Gd2RuO6 (C2/c, #15) by DFT-r2SCAN => hole mass (at 28° from [101]) 22 m_e, hole mass (along b) 41 m_e
CuMgP2O7 (P-1, #2) by DFT-r2SCAN => hole mass (at 2° from c) 3.6 m_e, hole mass (at 5° from [1−10]) 13 m_e